DFT results

When the (21$\bar{3}$0) face of magnesium selenide (MgSe) (space group P6$_{3}$/mmc) is calculated with r2SCAN+rVV10, the surface energy is 0.8 J/m².
We ran r²SCAN on the (110) face of CuPt$_{5}$ (space group P4/mmm) (7.8 Å thick) and found that its surface energy is 2.0 J/m².
We ran CHGNet 0.3.0 (machine-learned potential) on the (110) surface of MnGaB (space group Cmmm) (8.3 Å film) and found that its surface energy is 1.2 J/m².
We ran r2SCAN+rVV10 on the (0001) face of HfTl$_{2}$O$_{3}$ (space group P$\bar{3}$) and found that its surface energy is 0.2 J/m².
We ran r²SCAN on the (110) face of V$_{4}$SiSe$_{4}$S$_{4}$ (space group F$\bar{4}$3m) (top layer a half layer of Se$_{2}$S$_{2}$, then V, V$_{2}$SiSe$_{2}$S$_{2}$, V and Se$_{2}$S$_{2}$) and found that its surface energy is 0.5 J/m².
When the (101) face of Y$_{2}$BaO$_{2}$ (space group I4/mmm) (7.7 Å thick) is calculated with r2SCAN+rVV10, the surface energy is 0.8 J/m².
When the (0001) face of Pt$_{2}$Si$_{3}$ (space group P6$_{3}$/mmc) (top layer Si, then Pt) is calculated with r²SCAN, the surface energy is 1.3 J/m².
When the (0001) face of AlPt$_{3}$O$_{2}$ (space group P$\bar{3}$m1) is calculated with r²SCAN, the surface energy is 1.4 J/m².
We ran r²SCAN on the (111) surface of Sm2WN4 (space group Fddd) and found that its surface energy is 1.1 J/m².
We ran r²SCAN on the (101) face of RhZr$_{3}$ (space group I$\bar{4}$2m) and found that its surface energy is 1.7 J/m².
When the (221) face of TlTe$_{3}$ (space group Im$\bar{3}$m) is calculated with r2SCAN+rVV10 (remark: perhaps lowered by a distortion), the surface energy is 0.3 J/m².
When the (10-14) surface of BaCu2SnS4 (space group P3121) is calculated with r2SCAN+rVV10, the surface energy is 0.7 J/m².
When the (001) face of Al$_{4}$W$_{29}$TiBaGe$_{2}$B$_{32}$ (space group Cm) (alternative termination) is calculated with r²SCAN, the surface energy is 0.9 J/m².
We ran r²SCAN on the (100) surface of MgBiS2Br (space group C2/m) (6.3 Å film) and found that its surface energy is 0.4 J/m².
We ran r²SCAN on the (211) face of ordered W$_{0.875}$Mo$_{0.125}$ (space group Im$\bar{3}$m) and found that its surface energy is 3.6 J/m².
When the (100) face of Al$_{2}$Cu$_{3}$Ba (space group Cmcm) is calculated with r²SCAN, the surface energy is 0.9 J/m².